PBE gives InGaAl2Sb4 (P-4m2) a unit cell volume of 252.7 Å³ and a number of formula units Z of 1. r2SCAN predicts that Ba2MgP2 (Cmc21) has a unit cell volume (Z = 4) of 612.9 Å³. HSE06 gives CuAu-I ordered InGaAs2 (P-4m2) a unit cell volume (4 atoms) of 102.4 Å³. LAK predicts that B2 MgAg (Pm-3m) has a unit cell volume (2 atoms) of 38.02 Å³ and a volume per atom of 19.01 Å³.